{"formula": "Ba2Ge(001) slab", "sg": "Pnma", "case": "Ba-terminated, with Ge beneath", "xc": "r²SCAN", "calculated surface bandgap Eg [eV]": 0.00}
{"formula": "AgCu3O2", "sg": "R-3m", "case": "(02-21) surface, ending in O over AgCu3", "xc": "r²SCAN", "calculated surface bandgap Eg [eV]": 0.92}
{"formula": "CdC6O4Cl2·3H2O", "sg": "C2/c", "case": "(011) surface, ending in O (out of OH) over H (out of OH) and Cl", "xc": "r2SCAN+rVV10", "calculated surface bandgap Eg [eV]": 0.57}
{"formula": "CuGa3P2Se2(001) slab", "sg": "P-4m2", "case": "terminated by half a layer of Cu, with Se beneath", "xc": "r²SCAN", "calculated surface bandgap Eg [eV]": 0.85}
{"formula": "CaNSbSr2(100) slab", "sg": "P4/mmm", "case": "terminated by half a layer of SrCaN, with SrSb beneath", "xc": "r2SCAN+rVV10", "calculated surface bandgap Eg [eV]": 0.25}